Computed values

Rb2PdO2 (Immm, orthorhombic) / DFT (r2SCAN) / formation energy relative to the convex hull: 0.0 meV per atom / atomisation energy per atom: 3.37 eV atom⁻¹ / crystal density: 5.74 g/cm^3
CsDyZnSe3 (Cmcm, orthorhombic) / r2SCAN+rVV10 and r2SCAN / electron Fröhlich parameter αe: 2.12 / electron polaron stabilization energy: 46 meV / electron-polaron mass m_pol: 0.95 mₑ / hole Fröhlich coupling constant: 2.27 / polaron binding energy for holes: 49 meV / polaron effective mass mp* (holes): 1.1 mₑ
CrFe2Ir (I-4m2, tetragonal) / DFT (r2SCAN) / site-resolved magnetic moment (Cr): -2.80 μB / site-resolved magnetic moment (Ir): 0.43 μB
Ti2WGe2Si4 (C222) / hybrid DFT (HSE06) / calculated bandgap energy: 0.00 eV
SrTh(CN2)3 (R3, rhombohedral) / DFT (r2SCAN) / mean Sr Bader volume: 19.4 Å³ / mean Th Bader volume: 20.5 Å³ / mean C Bader volume: 7.0 Å³ / mean N Bader volume: 20.3 Å³
EuHf(BO3)2 (R-3) / DFT (r2SCAN) / E_f: -3.16 eV atom⁻¹
CeOs2Si2 (I4/mmm, tetragonal) / DFT (r2SCAN) / absolute local spin moment on Ce including SOC: 0.75 μB / net spin magnetisation including spin-orbit coupling: 0.92 μB per formula unit
ScZrIn2 (P4/mmm) / DFT (r2SCAN) / interband imaginary permittivity ε″ at 3 eV: 15 / interband imaginary permittivity ε″ at 5 eV: 12
TlBS2 (R-3m) / DFT (r2SCAN) / Tl 6s orbital occupancy per atom: 1.9 / centroid of the occupied Tl 6s PDOS (E_VBM = 0): -4.13 eV / Tl 6p orbital occupancy per atom: 0.9 / B 2p orbital occupancy per atom: 2.3 / S 3p orbital occupancy per atom: 4.3 / centroid of the occupied S 3p PDOS (E_VBM = 0): -2.66 eV
Ag2FeF5 (Immm, orthorhombic) / r2SCAN+U / Fe–F nearest-neighbor distance: 1.93 Å / Ag–F nearest-neighbor distance: 2.43 Å
SrCa2Pd2 (P4/mbm, tetragonal) / DFT (r2SCAN) / DOS at the Fermi level: 0.29 per eV per atom
stannite Cu2CdGeSe4, aluminum substituting for germanium / r2SCAN with HSE06 band edges / acceptor ionization energy (0/−): 0.05 eV / (0/−) level's depth below the conduction band minimum: 0.80 eV
Ga2Al2PSb3 (Fmm2, orthorhombic) / PET-OMat-S (machine-learned potential) / mean atomic volume: 27.5 Å^3/atom
ScPtCuSn (F-43m, cubic) / DFT (r2SCAN) / mean atomic volume: 17.0 Å^3/atom
Zr2AuP (Amm2) / DFT-PBEsol / DOS within ~0.2 eV of EF: 0.694 states/eV per atom / mean Fermi velocity ⟨vF⟩: 3.372 10⁵ m/s / arithmetic mean of the Voigt and Reuss shear moduli: 60.19 GPa / VRH Young's modulus: 160.0 GPa / Drude plasma energy ħω_p averaged over directions: 3.817 eV / ρ × λ (directional average): 14.12 10⁻¹⁶ Ω m²
BaSrMgBi2 (Cmc21, orthorhombic) / r2SCAN+rVV10 shifted to the HSE06 gap / long-wavelength refractive index: 3.27 / optical permittivity ε_opt: 10.7 / n(589 nm): 4.22 / optical anisotropy Δn in the long-wavelength limit: 0.058 / birefringence at 589 nm: 0.169 / optical absorption edge at 1 μm⁻¹ (direct transitions only): 1.01 eV